| crystal | space group | case | theory | result |
|---|---|---|---|---|
| Dy2OS2 | Pnma | interstitial Dy, in the growth that favours it most | r2SCAN with HSE06 band edges | defect formation energy at mid-gap 1.92 eV |
| TiTaV2O6 | P1, triclinic | - | r2SCAN+U | net spin moment 0.00 Bohr magnetons per atom |
| Zr2Ti3Ir | R-3m, rhombohedral | - | r2SCAN | worst-axis ρ_0λ 15.4 ×10⁻¹⁶ Ω m² |
| C13H19NO | Cc | - | r2SCAN+rVV10 | calculated smallest direct gap 4.75 eV |
| SrTa2O6 | Pnma | at 600 K | r2SCAN | median velocity of phonons carrying heat along the best-conducting direction 2.3 km/s; κ-weighted median phonon lifetime for transport along the most conductive direction 2.3 ps |
| Ba2MnO3 | C2/c, monoclinic | - | r2SCAN+U | RMS atomic displacement (Ba, a axis, 298 K) 0.102 Å; root-mean-square displacement of barium atoms along b at 298 K 0.086 Å; rms vibrational amplitude of barium in the c direction at 298 K 0.088 Å; RMS atomic displacement (Mn, a axis, 298 K) 0.092 Å; root-mean-square displacement of manganese atoms along b at 298 K 0.079 Å; rms vibrational amplitude of manganese in the c direction at 298 K 0.083 Å |
| AgPuMo2O8 | I-4, tetragonal | - | r2SCAN | effective mass of holes in the a–b plane 27 m_e |
| Ba3Ge2B6O16 | P-1 | - | r2SCAN | square root of the 1D mean-square displacement of Ba at 0 K 3.8 pm; square root of the 1D mean-square displacement of Ba at 300 K 9.2 pm |
| Sb2SeS2 | - | freestanding sheet, under an in-plane biaxial strain of +3% | r2SCAN | electron affinity 4.46 eV |
| Y4SnSbSeS | P2/m, monoclinic | - | r2SCAN | B_0 69 GPa |
| CaPtGeSi | Cmcm, orthorhombic | - | r2SCAN | Si 3p orbital occupancy per atom 3.0; centroid of the occupied Si 3p PDOS (E_F = 0) -4.17 eV |
| Cd4Hg2S4TeSe | P1, triclinic | (001) biaxial strain, ε = +4.5% | PBEsol | calculated band gap E_g 0.00 eV |